Zn4Ge3Se10 [I-42d]; r2SCAN+rVV10; unit cell volume (Z = 4): 1631 Å³
HfTa5Mo6 [Immm]; r2SCAN; unit cell volume: 404.5 Å³; number of formula units Z: 2
K3Mg2BiO6 [C2/m]; PBEsol; unit cell volume (24 atoms): 326.1 Å³; volume per atom: 13.59 Å³
Ga3AlP3Sb [Amm2]; GFN1-xTB (tight binding); unit cell volume: 374.7 Å³; number of formula units Z: 2; volume per atom: 23.42 Å³